Computed values

formula, space group, theory, remark, result
Na2Ni2Ge2O7, Ama2, PBE+U, another spin order may be lower, net moment 4.00 μB/formula unit
Ac16Ga8AsN23, P2, r²SCAN+rVV10, -, total magnetic moment 0.00 μB/formula unit
Ba2CoZr3F20, P1, DFT-r2SCAN, the magnetic order is undecided, net moment 5.00 μB/formula unit
RuZn, Pm-3m, DFT-PBEsol, doubtful, magnetic moment 0.76 μB per formula unit
KMnTe2, I-4m2, DFT-PBEsol, -, net magnetic moment 4.0 μB per formula unit
MgFe6Ge4, R-3m, DFT-r2SCAN, -, magnetic moment per formula unit 0.00 μB
Pd2PtNi3, R-3m, DFT (LDA), another spin order may be lower, net magnetic moment 3.14 μB per formula unit
BeSnAsP, Cc, DFT-HSE06, -, total spin moment 0.00 μB/formula unit
FeCoIr4, Cmc21, DFT-r2SCAN, -, magnetic moment per formula unit 0.00 μB
Rb2MnBr5, P4/mmm, r²SCAN+U, -, net magnetic moment 0.00 μB per formula unit
Ce3Hg, I4/mmm, DFT (LDA), -, net moment per formula unit 0.00 μB
NiSc2Se5, Cm, r²SCAN+rVV10, the magnetic order is undecided, total magnetic moment 0.34 μB per formula unit
Sc4Bi3Se, P-6m2, r²SCAN+rVV10, -, net magnetic moment 0.00 μB/formula unit
CoAu6, R-3m, r²SCAN-L, another spin order may be lower, magnetic moment 1.86 μB per formula unit
BaCaV2O6, P-6m2, DFT-r2SCAN, -, total spin moment per formula unit 0.12 μB
HfWTi2O8, Pmmm, SCAN, another spin order may be lower, net magnetic moment per f.u. 1.50 Bohr magnetons